Computed values

* orthorhombic Ga₆MgLa [Pmm2]: r²SCAN conventional cell volume 160.1 Å³, number of formula units Z 1, volume per atom 20.01 Å³
* tetragonal TiYC [P4/nmm]: MACE-MPA-0 (machine-learned potential) conventional cell volume (6 atoms) 104.5 Å³
* tetragonal SnSiGe₂ [P4̄m2]: MACE-MPA-0 (machine-learned potential) conventional cell volume 99.97 Å³, number of atoms in the cell 4
* orthorhombic ZrPb₂GeO₆ [Amm2]: GGA-PBEsol conventional cell volume (20 atoms) 269.7 Å³
* triclinic Al₂Ga₂In₂SbAs₅ [P1]: GGA-PBEsol conventional cell volume (12 atoms) 304.3 Å³, volume per atom 25.36 Å³
* rhombohedral Cu₂NiBa [R3m]: SevenNet-0 (machine-learned potential) conventional cell volume (hexagonal axes) 256.4 Å³, number of atoms in the cell 12
* trigonal GaScCu₂O₄ [P3̄1m]: GGA-PBE conventional cell volume (Z = 3) 292.7 Å³
* orthorhombic Al₃Ni [Pmmm]: SCAN conventional cell volume (4 atoms) 54.99 Å³
* monoclinic Sb₂S₃ [P2₁/m]: LDA conventional cell volume (10 atoms) 235.5 Å³
* YNi4Si2 [I4/mcm]: r²SCAN conventional cell volume (28 atoms) 370.7 Å³
* orthorhombic ZnHg₂F₆ [Cmce]: r²SCAN conventional cell volume (36 atoms) 442.8 Å³
* cubic Ti₆Zr₂N₇ [Fm3̄m]: r²SCAN conventional cell volume 658.8 Å³, number of formula units Z 4
* orthorhombic SrN₆ [Fddd]: r²SCAN conventional cell volume (56 atoms) 834.7 Å³
* monoclinic Co₂Ca₂Ge₂C [C2/m]: r²SCAN conventional cell volume (Z = 2) 230.3 Å³
* orthorhombic Mg₄STe₃ [Pmn2₁]: TPSS conventional cell volume 497.5 Å³, number of formula units Z 2
* B20 RhGe [P2₁3]: r²SCAN conventional cell volume 118.1 Å³, number of atoms in the cell 8